DFT results

TlCeBr6 (R-3)
functional: r²SCAN+rVV10
conventional cell volume (hexagonal axes): 798.7 Å³
number of atoms in the cell: 24
volume per atom: 33.28 Å³

WMoGeSi3 (Cm)
functional: PET-MAD-S 1.6 (machine-learned potential)
conventional cell volume: 164.7 Å³
number of atoms in the cell: 12

MnTlAs (I4/mmm)
functional: r2SCAN meta-GGA
conventional cell volume (12 atoms): 330.1 Å³

LaTaN2O (Fmmm)
functional: HSE06 hybrid DFT
conventional cell volume: 520.2 Å³
number of atoms in the cell: 40

ordered Ge0.75Sn0.25O2 (Cmmm)
functional: rigid-ion Morse (force field)
conventional cell volume: 240.2 Å³
number of atoms in the cell: 24

NiP2Se7 (C2/m)
functional: r²SCAN+rVV10
conventional cell volume: 513.0 Å³
number of formula units Z: 2

Cr2ReC (R-3m)
functional: r2SCAN meta-GGA
conventional cell volume (hexagonal axes, Z = 3): 131.4 Å³
volume per atom: 10.95 Å³

NiAs-type RhBi (P63/mmc)
functional: GGA-PBE
conventional cell volume (Z = 2): 86.29 Å³

Co2Cr3FeO8 (R-3m)
functional: SevenNet-0 (machine-learned potential)
remark: not the ground state
conventional cell volume (hexagonal axes): 460.4 Å³
number of atoms in the cell: 42

Sr2TeBr2 (R-3m)
functional: r²SCAN+rVV10
conventional cell volume (hexagonal axes): 551.9 Å³
number of atoms in the cell: 15

Cs2AgNbTe4 (Fddd)
functional: r²SCAN+rVV10
conventional cell volume: 2568 Å³
number of formula units Z: 8

BaPtBiAs (Cmcm)
functional: r²SCAN+rVV10
conventional cell volume: 430.1 Å³
number of atoms in the cell: 16
volume per atom: 26.88 Å³